DFT results

Within r²SCAN+rVV10, C12H6N2O4Pb (space group Pmn21) is found to have a unit cell volume of 513.5 Å³ and a number of atoms in the cell of 50. Ir1 Ta2 W1 (space group P4/mmm, No. 123) was studied in DFT (r2SCAN), where its unit cell volume equals 65.68 Å³ and its number of formula units Z equals 1. Within DFT (PBEsol), Ge2 Ni1 Pt3 Si2 (space group Pm, No. 6) is found to have a unit cell volume (Z = 1) of 119.3 Å³. P4 Rh1 Si4 (space group P1, No. 1) was studied in DFT (r2SCAN), where its unit cell volume equals 152.7 Å³, its number of atoms in the cell equals 9 and its volume per atom equals 16.97 Å³. Hg1 S3 Zn2 (space group P1, No. 1) was studied in PET-MAD-S 1.6+D3(BJ) (machine-learned potential), where its unit cell volume equals 231.2 Å³ and its number of formula units Z equals 2. Hg1 Y1 (space group Pm$\bar{3}$m, No. 221) was studied in DFT (LDA), where its unit cell volume (Z = 1) equals 47.74 Å³. Mo2 Nd1 O7 (space group Cmcm, No. 63) was studied in DFT (r2SCAN), where its unit cell volume equals 510.4 Å³ and its number of formula units Z equals 4. Within r²SCAN+rVV10, K3Hg2Bi3 (space group Cmcm) is found to have a unit cell volume (32 atoms) of 1087 Å³.